Hf5SiN8 (R-3m, rhombohedral); SevenNet-l3i5 (machine-learned potential); cell volume V (hexagonal axes): 522.8 Å³; number of atoms in the cell: 42; volume per atom: 12.45 Å³
CoNi2Sn2S2 (C2/m, monoclinic); DFT-PBEsol; cell volume V: 217.2 Å³; number of atoms in the cell: 14; volume per atom: 15.51 Å³